DFT results

* Ba2GaMoO6 (space group I4/mmm): r2SCAN+U phonon free energy at 50 K 56 meV per atom, phonon free energy at 100 K 54 meV per atom, phonon free energy at 200 K 44 meV per atom, phonon free energy at 298 K 25 meV per atom, phonon free energy at 600 K -72 meV per atom, phonon free energy at 1000 K -256 meV per atom